DFT results

DFT (r2SCAN) gives intermetallic Fe2RuCd3 (P4/mmm) (remark: another spin order may be lower) a net magnetic moment of 6.64 μB per formula unit.

r²SCAN+rVV10 gives ScBC (P63/mmc) a magnetic moment of 0.00 μB/formula unit.